Calculated properties

| Formula | Symmetry | Case | Theory | Remark | Result |
|---|---|---|---|---|---|
| ferroelectric orthorhombic hafnium(IV) oxide | - | Ti at the Hf position complexed with the O self-interstitial | r2SCAN meta-GGA | the host may rearrange around O_i(+2) | binding energy (positive if they attract) (Ti_Hf(0) + O_i(+2) → Ti_Hf–O_i(+2)) 0.58 eV |
| ZnTiSc$_{2}$C | P4/mmm | - | r2SCAN meta-GGA | - | lowest optical phonon at the zone centre (negative if imaginary) 116.5 cm⁻¹ |
| HfZr2N4 | Cmcm | - | HSE06 hybrid DFT | - | computed least direct gap 0.99 eV; density 8.21 g/cm³; energy above competing phases 55 meV/atom |
| K2C4O2S2·2H2O | P21/c | - | r2SCAN+rVV10 shifted to the HSE06 gap | - | computed onset above band gap 0.00 eV; onset of direct absorption at 10 per μm 2.06 eV; efficiency of an ideal solar cell 0.5 μm thick by direct absorption 22.8 % |
| B2 VRu | Pm-3m | - | DFT-LDA | - | elastic constant C44 110.2 GPa; Poisson's ratio (Hill average) 0.368; longitudinal speed of sound in a polycrystal 6.401 km/s; transverse speed of sound in a polycrystal 2.927 km/s; elastic Debye temperature 418.2 K |
| Mg3Ag | P63cm | - | r2SCAN meta-GGA | - | states at the Fermi level per eV per atom of its element (Ag 4d) 0.019 |
| Ti4SnN2Se | P-6m2 | - | r2SCAN meta-GGA | - | nearest neighbours (Ti–N) 2.11 Å; nearest neighbours (Ti–Se) 2.62 Å; nearest neighbours (Ti–Sn) 2.95 Å |
| bixbyite-type diiron trioxide | - | at 300 K | r2SCAN+U | - | frequency below which heat is carried (50%) 72 cm-1; frequency below which heat is carried (90%) 168 cm-1 |